DFT results

crystal & symmetry & case & method & anisotropic Eliashberg Tc with the r2SCAN functional (incl. SOC correction, if any) [K] \\
\hline
scandium titanium nitride (ScTi2N2) & #71 & - & anisotropic Eliashberg theory in r²SCAN & 5.1 \\
Mg4RhPd6As6 & Im-3m & spin-orbit: if heavy & anisotropic Eliashberg theory in r²SCAN & 1.0 \\